Calculated properties

DFT-r2SCAN predicts that InGaSb2 in C222 has a cell volume V of 204.4 Å³ and a number of formula units Z of 2.
PBEsol+U+D3(BJ)-ATM gives tetragonal perovskite SrSnO₃ a cell volume V (20 atoms) of 259.7 Å³.